First-principles data

Q: What does r2SCAN+rVV10 give for Tl3Bi2NpSe6 (space group C2/m, monoclinic)?
A: The electric field gradient Vzz at Bi is -5.29 ×10²¹ V/m², the EFG asymmetry (Bi) is 0.19, the Bi quadrupolar coupling magnitude is 53.9 MHz and the maximum bismuth nuclear quadrupole resonance (NQR) frequency is 8.96 MHz.

Q: What does r²SCAN give for VMnCo2 (space group P4/mmm, tetragonal)?
A: The electric field gradient Vzz at V is 0.52 ×10²¹ V/m², the EFG asymmetry (V) is 0.00, the V quadrupolar coupling magnitude is 0.656 MHz, the maximum vanadium nuclear quadrupole resonance (NQR) frequency is 0.141 MHz, the electric field gradient Vzz at Mn is -2.18 ×10²¹ V/m² and the EFG asymmetry (Mn) is 0.00.

Task: estimate the r²SCAN result for Rb3Tl3SnO8 (space group R-3m, rhombohedral).
Answer: electric field gradient Vzz at Sn 5.32 ×10²¹ V/m² and EFG asymmetry (Sn) 0.00

Task: estimate the r²SCAN result for Li4(OH)3I (space group P21/m, monoclinic).
Answer: electric field gradient Vzz at I 6.16 ×10²¹ V/m², EFG asymmetry (I) 0.06, I quadrupolar coupling magnitude 102 MHz and maximum iodine nuclear quadrupole resonance (NQR) frequency 30.7 MHz

Task: estimate the r²SCAN result for Ti2Rh2Sn (space group P4/mbm, tetragonal).
Answer: electric field gradient Vzz at Ti 4.98 ×10²¹ V/m², EFG asymmetry (Ti) 0.51, Ti quadrupolar coupling magnitude 29.8 MHz, maximum titanium nuclear quadrupole resonance (NQR) frequency 6.20 MHz, electric field gradient Vzz at Rh -5.10 ×10²¹ V/m² and EFG asymmetry (Rh) 0.66

Task: estimate the r²SCAN result for Y2Sc4Ge3O2 (space group I4/mmm, tetragonal).
Answer: electric field gradient Vzz at Y -4.28 ×10²¹ V/m², EFG asymmetry (Y) 0.00, electric field gradient Vzz at Sc -3.09 ×10²¹ V/m², EFG asymmetry (Sc) 0.30, Sc quadrupolar coupling magnitude 16.5 MHz and maximum scandium nuclear quadrupole resonance (NQR) frequency 3.50 MHz

Q: What does r2SCAN+U give for MgGaVO4 (space group P4122, tetragonal)?
A: The electric field gradient Vzz at Mg is 0.36 ×10²¹ V/m², the EFG asymmetry (Mg) is 0.08, the Mg quadrupolar coupling magnitude is 1.75 MHz, the maximum magnesium nuclear quadrupole resonance (NQR) frequency is 0.525 MHz, the electric field gradient Vzz at Ga is 1.47 ×10²¹ V/m² and the EFG asymmetry (Ga) is 0.93.

Task: estimate the r2SCAN+rVV10 result for In3Sn2Bi2 (space group Immm, orthorhombic).
Answer: electric field gradient Vzz at Sn 4.55 ×10²¹ V/m², EFG asymmetry (Sn) 0.04, electric field gradient Vzz at Bi -9.02 ×10²¹ V/m², EFG asymmetry (Bi) 0.28, Bi quadrupolar coupling magnitude 92.1 MHz and maximum bismuth nuclear quadrupole resonance (NQR) frequency 15.2 MHz